* RbCdBe2F8 (space group C2/m): DFT (r2SCAN) unit cell volume (Z = 2) 310.6 Å³
* Cu3AsS4 (space group Pmn21): DFT-PBEsol unit cell volume 284.0 Å³, number of atoms in the cell 16, volume per atom 17.75 Å³
* CdMgSSe (space group R3m): PET-OMat-S+D3(BJ) (machine-learned potential) unit cell volume (hexagonal axes, 24 atoms) 610.0 Å³, volume per atom 25.42 Å³
* Mn3AlAs3 (space group C2221): DFT (r2SCAN) unit cell volume (140 atoms) 2953 Å³
* Fe₂Ga (space group Pnma): DFT (r2SCAN) unit cell volume (12 atoms) 149.3 Å³, volume per atom 12.44 Å³
* Cs₂KTlF₄ (space group Cm): r2SCAN+D3(BJ)-ATM unit cell volume 387.4 Å³, number of atoms in the cell 16
* In₂PAs (space group P4̄m2): SevenNet-0 (machine-learned potential) unit cell volume 111.0 Å³, number of formula units Z 1
* bcc V: MEAM (force field) unit cell volume (2 atoms) 27.85 Å³
* LaCu2GeSi (space group I4mm): hybrid DFT (HSE06) unit cell volume 176.8 Å³, number of atoms in the cell 10
* Li2TiSiO5 (space group P-1): r2SCAN+U unit cell volume 190.4 Å³, number of formula units Z 2, volume per atom 10.58 Å³
* fluorite-type AuAl₂: DFT (r2SCAN) unit cell volume 216.5 Å³, number of atoms in the cell 12
* AuLiAl₄ (space group Cccm): DFT-PBEsol unit cell volume (Z = 4) 385.4 Å³